DFT results

At the PBEsol level, tetragonal CaC2 [#139] shows a unit-cell volume (Z = 2) of 92.84 Å³.
According to optB88-vdW, Hf2SnC MAX phase has a unit-cell volume of 139.7 Å³, a number of formula units Z of 2 and a volume per atom of 17.46 Å³.
According to HSEsol, orthorhombic PrScO3 [#62] has a unit-cell volume of 255.6 Å³ and a number of atoms in the cell of 20.
At the PBEsol level, hexagonal ordered Si0.25Ge0.75 [#187] shows a unit-cell volume (8 atoms) of 177.3 Å³ and a volume per atom of 22.16 Å³.
At the PBE+U level, orthorhombic Mn5CuF12 [#65] shows a unit-cell volume (Z = 2) of 480.2 Å³.
According to r2SCAN, rhombohedral Ba4CeMn3O12 [#166] has a unit-cell volume (hexagonal axes) of 838.2 Å³ and a number of formula units Z of 3.
According to r2SCAN, tetragonal SrNdGaO4 [#129] has a unit-cell volume (Z = 2) of 193.1 Å³ and a volume per atom of 13.79 Å³.
According to MACE-MPA-0 (machine-learned potential), tetragonal FeMn2Ni3 [#99] has a unit-cell volume (Z = 1) of 68.86 Å³.
At the r2SCAN+U+rVV10 level, rhombohedral CsMnCl3 [#166] shows a unit-cell volume (hexagonal axes) of 1237 Å³ and a number of formula units Z of 9.
At the HSE06 level, tetragonal Be3(SO4)2Cl2 [#82] shows a unit-cell volume (Z = 4) of 835.2 Å³.
At the r2SCAN+D3(BJ) level, orthorhombic InAlPAs [#25] shows a unit-cell volume of 191.1 Å³ and a number of atoms in the cell of 8.
At the HISS level, tetragonal TiTaZn2 [#123] shows a unit-cell volume of 63.00 Å³, a number of formula units Z of 1 and a volume per atom of 15.75 Å³.